Calculated properties

Ag2 Ga4 Mg3 (C2/m, monoclinic) was studied in DFT-r2SCAN, where its electronic density of states at the Fermi level N(EF) equals 0.27 per eV per atom.